DFT results

With r²SCAN, we obtain for scandium vanadate [Cmcm, #63] an average frequency weighted by the Sc partial VDOS of 252 cm^-1, an average frequency weighted by the V partial VDOS of 420 cm^-1 and an average frequency weighted by the O partial VDOS of 440 cm^-1.

Calculations on Ag3RuO4 [P4122] with r²SCAN yield a net magnetic moment μ of 0.00 Bohr magnetons per atom.

With r2SCAN+rVV10 shifted to the HSE06 gap, we obtain for BaMgS2 [P21/c] a long-wavelength limit of the optical refractive index n_∞ of 2.15, an ion-clamped dielectric constant of 4.62, an index of refraction at 589 nm of 2.23, an optical anisotropy Δn in the long-wavelength limit of 0.012, a birefringence Δn at 589 nm of 0.015 and an Abbe's number of 20.

Calculations on 1:2 ordered perovskite NiO9Sr3Ta2 with HSE06 yield a calculated band gap of 4.71 eV.

With r²SCAN, we obtain for a neutral nitrogen interstitial defect in BaCa4Sr4 [I4/mmm, #139] (supercell size: 27 atoms) a density of states N(E) averaged over approximately E_F ± 0.4 eV of 1.102 states/eV per atom.

With HSE06, we obtain for Bi2WO6 [Aea2] a ρ_calc of 9.12 g/cm^3. Experiment gives Bi2WO6 (Pca21) a density of 9.5 g/cm³.

With r²SCAN, we obtain for S8TlV5 [Cm, #8] a second-order elastic constant C11 of 115 GPa, a second-order elastic constant C12 of 34.8 GPa, a second-order elastic constant C13 of 39.4 GPa, a second-order elastic constant C22 of 145 GPa, a second-order elastic constant C23 of 40.8 GPa and a second-order elastic constant C33 of 115 GPa.

Calculations on Ag6Au12Pt [R-3, #148] with r²SCAN yield an electronic DOS at the Fermi energy of 0.29 per eV per atom.

With r2SCAN+rVV10, we obtain for Br2Cs2I4Te [I4/mmm, #139] (remark: has imaginary modes; without LO-TO splitting) a highest-frequency Γ mode without LO–TO splitting of 182 cm^-1.

Calculations on Al3Cu [Pmmn, #59] with LDA yield a mean atomic volume of 14.4 Å^3/atom.

Calculations on Br6CuRhTl2 [Fm-3m, #225] with r2SCAN+rVV10 yield a calculated minimum direct band gap with spin-orbit coupling of 0.29 eV.

With r²SCAN, we obtain for As2BaMnRu [I-4m2, #119] an Im ε_inter at ħω = 0.5 eV of 13, an Im ε_inter at ħω = 0.75 eV of 15, an Im ε_inter at ħω = 1 eV of 16, an Im ε_inter at ħω = 1.25 eV of 16, an Im ε_inter at ħω = 1.5 eV of 15 and an Im ε_inter at ħω = 2 eV of 12.

With HSE06+SOC, we obtain for n-type carriers in germanium selenide [R-3m, #166] a thermopower at 900 K for a doping level of 1e+18 cm⁻³ of -97 μV K⁻¹, a thermopower at 900 K for a doping level of 1e+19 cm⁻³ of -142 μV K⁻¹, a thermopower at 900 K for a doping level of 1e+20 cm⁻³ of -226 μV K⁻¹ and a thermopower at 900 K for a doping level of 1e+21 cm⁻³ of -103 μV K⁻¹.

With r2SCAN+rVV10, we obtain for BCoLa [P4/nmm, #129] (remark: metallic, and in good metals electrons carry most of the heat) a Pugh's ratio B/G of 1.54, a longitudinal sound velocity v_L of 4.40 km s⁻¹, a shear sound velocity of 2.60 km s⁻¹, a Debye sound velocity v_D of 2.88 km s⁻¹, a Debye characteristic temperature of 328 K and an amorphous limit of the lattice thermal conductivity of 0.78 W m-1 K-1.

Calculations on strontium sulfate [P6422, #181] with r²SCAN yield an energy separation between the two highest valence bands of 0.07 eV.

Calculations on Ca2N3P [Cmce, #64] with HSE06 yield a calculated band gap of 3.90 eV.

With r²SCAN, we obtain for HNi2Sc3Zr3 [Cm, #8] a formation energy from the elements of -0.31 eV per atom.

Calculations on Co2In2RhSc5 [P4/mbm, #127] with r²SCAN yield a shortest Sc–Co bond length of 2.52 Å, a shortest Sc–Rh bond length of 2.79 Å and a shortest Co–In bond length of 2.96 Å.

With r²SCAN, we obtain for CuMnPt6 [Fm-3m, #225] a Bader partial charge averaged over Mn sites of 1.13 e, a Bader partial charge averaged over Pt sites of -0.27 e and a Bader partial charge averaged over Cu sites of 0.51 e.

Calculations on a dilute Hf solute in MnCoGe [P3m1] with r²SCAN (remark: it replaces Mn; with a chemical potential of -0.31 eV for the replaced atom) yield a ΔH_sol (elemental solute reference) of -0.84 eV.

With r2SCAN shifted to the HSE06 gap, we obtain for NpO12Sc6 [R-3, #148] a direct-transition absorption onset at α = 1 × 10⁴ cm⁻¹ of 4.74 eV, a calculated energy difference ΔE (absorption onset minus band gap) of 0.72 eV, a direct-transition absorption onset at α = 10 × 10⁴ cm⁻¹ of 4.92 eV, an absorption coefficient at 589 nm from direct transitions of 0.00 per μm and a η_max of an ideal 0.5 μm thick solar cell (direct transitions only) of 0.0 %.

Calculations on Mn6MoO12 [R-3] with harmonic phonons (r2SCAN, with PBEsol+U's Born charges) yield a r2SCAN frequency of the lowest optical mode at Γ (negative values denote imaginary frequencies) of -41 cm^-1, a maximum Γ-point phonon frequency ω_max (r²SCAN, no non-analytic term correction) of 847 cm^-1, a r2SCAN minimum phonon frequency ω_min over cell-doubling modes (< 0 if imaginary) of -110 cm^-1, a most negative vibrational frequency with the r2SCAN meta-GGA (0 if all frequencies are real) of -110 cm^-1 and a highest r2SCAN phonon frequency of 854 cm^-1.

With HSE06 with r2SCAN's spin-orbit shift, we obtain for monolayer ZrSeS stacked on monolayer PtSe2 a calculated energy gap of PtSe2 of 1.74 eV and a calculated energy gap of ZrSeS of 1.38 eV.

Calculations on chromium(II) selenide [P63/mmc, #194] with RPA@PBEsol (remark: doubtful: it includes the strain energy of another functional's geometry) yield a formation energy from the elements of -0.42 eV per atom.

Calculations on InPPd3 [P1, #1] with r²SCAN yield a second-order elastic constant C45 of 0.6 GPa, a second-order elastic constant C46 of 3.7 GPa and a second-order elastic constant C56 of -1.6 GPa.

Calculations on K2NpO6Sr2 [C2/m, #12] with r2SCAN+U yield a convex hull distance ΔE_hull of 25 meV atom⁻¹ and a ρ_calc of 4.66 g/cm^3.

With SevenNet-0 (machine-learned potential), we obtain for Au3SrZn2 [P6/mmm, #191] a minimum optical phonon frequency ω_min at the Γ point (imaginary modes negative) of 26.77 cm^-1.

Calculations on Cl6GeMnTl2 [R-3, #148] with r2SCAN+U+rVV10 yield a conduction-band effective mass of 0.67 m_e.

With PBEsol, we obtain for Cd3Hg2S4Te [Imm2, #44] (biaxial ε_∥ = -3%, (100) plane) (remark: doubtful: it relaxed to a cell whose proportions differ from the given one's by over 8%) a mean atomic volume of 25.9 Å^3/atom.

Calculations on CaSi2Y [Cmcm, #63] with r²SCAN yield a net magnetic moment μ of 0.00 Bohr magnetons per atom.

With r²SCAN, we obtain for Cu2SSeTeZr [C2/m, #12] a highest LO frequency of the IR-active modes of 327 cm^-1.

Calculations on an oxygen vacancy in AlGeO3 [P-31m, #162] (at the defect's most favorable μ limit) with r2SCAN with HSE06 band edges yield an E_form (E_F at midgap) of 1.96 eV.